Calculated properties

r2SCAN and r2SCAN+rVV10 predicts that VOF3 (P2_1/c, no. 14) has an ε_inf of 2.62, an ionic part of the relative permittivity of 2.18, an optical index n of 1.62, an optical birefringence of 0.048, a sub-gap reflectivity R of 0.056 and a high-frequency polarizability α_∞ of 5.29 Å³ per formula unit.